DFT results

crystal  space group  method  remark  total magnetic moment [μB per formula unit]
FGa5O9Ti  C2/m, no. 12  rev-vdW-DF2  -  0.00
Fe3NPt  Pm-3m, no. 221  r2SCAN meta-GGA  -  8.73
Hg4SO4  C222  r2SCAN meta-GGA  -  0.00
Ga20O48Sc11V  F222, no. 22  r2SCAN meta-GGA  the magnetic order is undecided  2.00
Rh2SnAs  P21/m  r2SCAN+rVV10  -  0.00
Ga4Ir2Mn  R-3m, no. 166  HSE12s  -  3.70
B6Fe12Mg3Ni8  Fm-3m, no. 225  r2SCAN meta-GGA  -  34.45
ZrNI  R-3m  rev-vdW-DF2  -  0.00
Cs2O4SiZn  I-4, no. 82  r2SCAN meta-GGA  -  0.00
K2Cu2UTe4  C2/m  r2SCAN+rVV10  -  0.00
AsOY2  R-3m, no. 166  r2SCAN meta-GGA  -  0.00
O7P2V  P21, no. 4  WC  -  1.0
PdTe8Zr4  P-3m1, no. 164  r2SCAN meta-GGA  -  0.00
Ba2O5Ta  P-1, no. 2  r2SCAN meta-GGA  -  0.00
GeNiPt2  I4/mcm, no. 140  r2SCAN meta-GGA  -  0.00
As2MnSe4  C2/m, no. 12  r2SCAN+rVV10  -  0.00
C12H36Br2P4Tc  I-42m, no. 121  HSE06 hybrid DFT  another spin order may be lower  1.00
FeO6Sr2Ti  P4/mmm, no. 123  r2SCAN meta-GGA  -  3.91
CoNi2Pt  I-4m2, no. 119  r2SCAN meta-GGA  -  3.90
EuGaN  P4/nmm  r2SCAN meta-GGA  -  0.00
AlCNSi  P3m1, no. 156  HSEsol  -  0.00
MnNaSe2  Pm, no. 6  r2SCAN meta-GGA  -  0.00
Br3Cl3Cs2  R3m, no. 160  r2SCAN+rVV10  -  0.00
In2Sb2Se5  P-3m1, no. 164  r2SCAN+rVV10  -  0.00
Co2Ni4PdRu  P-4m2, no. 115  r2SCAN meta-GGA  another spin order may be lower  9.08
Ag2MoBr6  R-3  r2SCAN+rVV10  -  2.00
SrPbFeBiO6  F-43m  PBEsol+U  not the ground state  4.98
TaCoNi2Al4  P4/mmm  DFT (PBEsol)  another spin order may be lower  0.85
AuNbSe2  P63/mmc  r2SCAN meta-GGA  -  0.00
YAsTe  Pnma  r2SCAN meta-GGA  -  0.00
B2CoNi3  Fmm2, no. 42  DFT (PBEsol)  other calculations of this phase find no net moment  0.69
O6RbTaW  Ima2, no. 46  r2SCAN meta-GGA  -  0.00